Computed values

DFT (r2SCAN) predicts that Re2HfBa3O9 (P4/mmm, no. 123) has a site magnetic moment (max.) of 1.21 μB, a saturation magnetic polarisation Js of 0.00 T and a lowest energy among non-FM spin configurations, referenced to FM of -420 meV per magnetic atom. DFT (PBEsol) gives AlTi2N (P63/mmc, no. 194) (biaxially strained by +1.2% in the (0001) plane) a volume per atom of 13.1 Å³ per atom. DFT (PBEsol) predicts that ZnBeS2 (R3m, no. 160) (+0.5% uniaxial strain parallel to [0001]) has a lowest zone-center optical phonon frequency (negative if imaginary) of 110.6 1/cm, a lattice thermal conductivity (κxx + κyy + κzz)/3 at 300 K of 27.20 W/(m·K), a lattice thermal conductivity κ⊥ (normal to c) at 300 K of 29.29 W/(m·K), a c-axis lattice thermal conductivity at 300 K of 23.02 W/(m·K) and a directionally averaged lattice thermal conductivity at 300 K without isotope scattering of 29.46 W/(m·K). DFT (r2SCAN) gives LiYO2 (R-3m) a D_calc of 4.35 g cm⁻³, a formation energy ΔEcp relative to the most competing phases of 106 meV per atom and an atomization energy per atom of 5.91 eV atom⁻¹. Experimentally, LiYO2 (phase not stated) has a density of 4.12 g/cm³. revPBE predicts that YCaAsS (110) (P4/mmm, no. 123) (8.5 Å thick film) (remark: doubtful: it includes the strain energy of another functional's geometry) has a surface energy γ of 0.48 J/m2. rev-vdW-DF2 gives ordered MoTe1.75S0.25 (Cm, no. 8) a cell parameter a of 28.59 Å, a cell parameter along the b axis of 3.486 Å, a c of 6.030 Å, a D_calc of 7.397 g cm⁻³, a mean nearest-neighbour (NN) spacing of 2.651 Å and a conventional-cell β of 102.1 deg. r2SCAN+rVV10 gives defect chalcopyrite Ga2MnSe4 a D_calc of 4.92 g cm⁻³, a formation energy ΔEcp relative to the most competing phases of -10 meV per atom and an atomization energy per atom of 3.68 eV atom⁻¹. DFT (r2SCAN) predicts that ordered Cs0.5Rb0.5Cl (R-3m, no. 166) has an E_f of -2.23 eV atom⁻¹. DFT (r2SCAN) gives PtVO4 (I41md) a D_calc of 8.30 g cm⁻³, a formation energy ΔEcp relative to the most competing phases of 35 meV per atom and an atomization energy per atom of 5.27 eV atom⁻¹. DFT (r2SCAN) gives ZnLi3 (P-4m2, no. 115) a D_calc of 2.11 g cm⁻³, an atomization energy per atom of 1.64 eV atom⁻¹ and an electronic DOS g(EF) of 0.38 per eV per atom. DFT (PBEsol) gives Mo3Ta (Cmmm, no. 65) a D_calc of 12.27 g cm⁻³, a mean nearest-neighbour (NN) spacing of 2.703 Å, a cell parameter a of 3.164 Å, a cell parameter along the b axis of 4.508 Å, a c of 8.897 Å and a mean distance between the molybdenum site and the 8 closest atoms of 2.735 Å. DFT (PBEsol) predicts that AgPt (I41/amd, no. 141) has an electron-phonon resistivity at 300 K of 12.0 micro-ohm cm. r2SCAN+rVV10 gives Mo2RhCsTe6 (P-1, no. 2) a D_calc of 5.94 g cm⁻³, a formation energy ΔEcp relative to the most competing phases of 45 meV per atom, an atomization energy per atom of 3.85 eV atom⁻¹ and an electronic DOS g(EF) of 0.11 per eV per atom. a test of r2SCAN+U+rVV10's magnetic order (no splitting calculated) predicts that Cs3V2Br9 (P63/mmc) has a HSE06 mean altermagnetic band splitting of 0.000 eV. hybrid DFT (HSE06) gives Ba2Tl2O5 (Pnma, no. 62) a calculated Eg^dir of 1.25 eV and a bandgap calculated with spin–orbit coupling (SOC) of 1.25 eV. DFT (PBEsol) gives Cu2Ge (P4/nmm, no. 129) a DOS near EF (about ±0.2 eV) of 0.358 states/eV per atom.